Within DFT-r2SCAN, NaPd8Se4Br8 [P-4m2] is found to have a total spin moment of 0.00 μB per formula unit.